Calculated properties

formula	symmetry	method	result
RaAu$_2$F$_{12}$	P-4m2	HSE06	calculated minimum vertical gap between the valence and conduction bands 4.03 eV; calculated E$_g$^SOC 3.95 eV; calculated E$_g$^dir (with SOC) 3.95 eV
YInSe$_3$	R3m	HSE06	calculated minimum vertical gap between the valence and conduction bands 1.57 eV; calculated E$_g$^SOC 1.42 eV
La$_3$AlVSe$_7$	P6$_3$	HSE06	calculated minimum vertical gap between the valence and conduction bands 2.56 eV
TlUF$_6$	Fm-3m	HSE06	calculated minimum vertical gap between the valence and conduction bands 4.35 eV
CsNp$_3$O$_9$	P6/mmm	HSE06	calculated minimum vertical gap between the valence and conduction bands 2.44 eV
Rb$_3$ThU$_2$O$_9$	P3m1	r2SCAN+U	calculated minimum vertical gap between the valence and conduction bands 1.47 eV; calculated E$_g$^SOC 1.16 eV
C$_{14}$H$_{17}$N$_3$O$_2$	C2	r2SCAN+rVV10	calculated minimum vertical gap between the valence and conduction bands 3.41 eV
CsLuFeO$_3$	Cmcm	HSE06	calculated minimum vertical gap between the valence and conduction bands 2.51 eV
NaBS$_2$ (sodium metathioborate)	R-3c	HSE06	calculated minimum vertical gap between the valence and conduction bands 3.41 eV
LiMgInF6	P42nm	HSE06	calculated minimum vertical gap between the valence and conduction bands 7.63 eV; calculated E$_g$^SOC 7.63 eV
Pa$_2$O$_4$Se	R-3m	HSE06	calculated minimum vertical gap between the valence and conduction bands 1.93 eV; calculated E$_g$^SOC 1.35 eV; calculated E$_g$^dir (with SOC) 1.48 eV
KCu$_2$MnCl$_8$	P-1	HSE06	calculated minimum vertical gap between the valence and conduction bands 1.70 eV